Within vdW-DF2, NaNGeO in R3m is found to have a frequency of the lowest Γ-point optical mode (negative values denote imaginary frequencies) of 82.52 cm^-1.

B2 CoAl in Pm-3m (+1.5% uniaxial strain along [110]) was studied in DFT (PBE), where its frequency of the lowest Γ-point optical mode (negative values denote imaginary frequencies) equals 314.5 cm^-1.

half-Heusler AlLiSi (under biaxial strain of -2% in the (110) plane) was studied in PBEsol+D3(BJ), where its frequency of the lowest Γ-point optical mode (negative values denote imaginary frequencies) equals 367.0 cm^-1.

Cd4SSe2Te in Cm, monoclinic was studied in PET-MAD-S 1.6 (machine-learned potential), where its frequency of the lowest Γ-point optical mode (negative values denote imaginary frequencies) equals 30.48 cm^-1.

Within PET-OMat-S (machine-learned potential), Ru3WTi2 in P4/mmm, tetragonal is found to have a frequency of the lowest Γ-point optical mode (negative values denote imaginary frequencies) of 100.1 cm^-1.

Within DFT (PBEsol), AgScSe2 in P-3m1, trigonal (under biaxial strain of +0.75% in the (0001) plane) is found to have a frequency of the lowest Γ-point optical mode (negative values denote imaginary frequencies) of 61.33 cm^-1, a directionally averaged lattice thermal conductivity κL at room temperature of 1.153 W m-1 K-1, a 300 K lattice thermal conductivity (LTC) transverse to the c axis of 1.292 W m-1 K-1, a phonon thermal conductivity along the c-axis at room temperature of 0.876 W m-1 K-1 and an average κL at room temperature (isotopically pure) of 1.155 W m-1 K-1.

B2NP in P3m1, trigonal (at a pressure of 3 GPa) was studied in DFT (PBEsol), where its frequency of the lowest Γ-point optical mode (negative values denote imaginary frequencies) equals 264.9 cm^-1.

Within DFT (PBEsol), antifluorite Na2S in Fm-3m is found to have a frequency of the lowest Γ-point optical mode (negative values denote imaginary frequencies) of 185.4 cm^-1, a directionally averaged lattice thermal conductivity κL at room temperature of 6.052 W m-1 K-1 and an average κL at room temperature (isotopically pure) of 6.070 W m-1 K-1.